Pd7In [I4/mmm] by r²SCAN -> unit-cell parameter a 3.951 angstrom, c lattice constant 15.87 angstrom, crystal density 11.52 g/cm³, mean nearest-neighbour distance 2.783 angstrom, min. In–1NN distance 2.794 angstrom, d_max from In to its first coordination shell 2.815 angstrom
LiAuSb [F-43m] by r²SCAN -> mean interband ε″ (800–2500 nm) 9.9
CH7N5O3 [P-1] by r2SCAN+rVV10 -> carbon electric field gradient (Vzz) 2.62 ×10²¹ V/m², EFG asymmetry (C) 0.16
Y4Pd3Si [Pmm2] by r²SCAN -> bulk modulus 88 GPa
Co2Sc3B2N3 [I4/mmm] by r²SCAN -> number of electrons in occupied 2p states per N atom 4.2, band center ε_2p − EF of occupied N states -4.46 eV
Sr3Pd2Sn9 [Immm] by r²SCAN -> optical absorption per unit volume of a small spherical particle in water between 400 and 700 nm 15 μm²/μm³, optical absorption per unit volume of a small spherical particle in water between 700 and 1350 nm 4.7 μm²/μm³
Ta14NbMo [Cmmm] by r²SCAN -> niobium electric field gradient (Vzz) 1.46 ×10²¹ V/m², EFG asymmetry (Nb) 0.35, magnitude of e²qQ/h at the Nb site 11.3 MHz, highest Nb NQR frequency 1.87 MHz, molybdenum electric field gradient (Vzz) -1.16 ×10²¹ V/m², EFG asymmetry (Mo) 0.79
BaAg2PtAu [I4mm], on the lattice of BaMg2PtAu by HSE06 -> calculated band gap 0.0 eV
TaMoN2 [Pmmn], (103) surface by r²SCAN -> surface energy σ 1.8 J m-2
DyCu2Pb [Fm-3m] by HISS -> near-Fermi-level density of states (DOS, window half-width ≈ 0.2 eV) 1.769 states/eV per atom, spin polarisation of the electronic states near the Fermi level -88.32 %, largest atomic spin magnetic moment 4.890 μB
Mg2Cd2Te3Se [C2] by r2SCAN+rVV10 -> maximum phonon wavenumber 294 cm^-1, frequency of the highest longitudinal optical (LO) mode at the Γ point 294 cm^-1, average phonon wavenumber 137 cm^-1, Debye temperature from the first moment of the phonon density of states 263 K, width of the largest phonon bandgap 63 cm^-1, zero-point vibrational energy (ZPVE) 25.5 meV/atom
Sr2Rh4GaSn3 [P-4m2] by r²SCAN -> number of electrons in occupied 5s states per Sn atom 1.4, band center ε_5s − EF of occupied Sn states -7.91 eV, number of electrons in occupied 5p states per Sn atom 2.8, band center ε_5p − EF of occupied Sn states -3.06 eV
Rh3Pd3Zn3In2Ga [Cmm2] by HSEsol (remark: doubtful: the cell and its end members may not have kept one structure) -> E_mix (ref. RhPdZnGa and RhPdZnIn, both P4mm) 17.48 meV/atom
3C-SiC, lanthanum diffusing interstitially, q=+3 by r²SCAN -> three-dimensional migration energy 3.14 eV
LaZn3P3 [Pnma] by r2SCAN shifted to the HSE06 gap -> calculated absorption edge offset above Eg 0.50 eV, energy at which direct absorption first reaches 10 per micrometre 1.91 eV, absorption coefficient at 589 nm from direct transitions 11 per μm, theoretical maximum power conversion efficiency of a 0.5 μm thick solar cell from direct absorption 12.6 %
Ti3TaMn2 [P4/mmm] by r²SCAN -> Fermi-level density of states g(EF) in the presence of SOC 0.91 per eV per atom, E_coh with spin-orbit coupling 4.69 eV per atom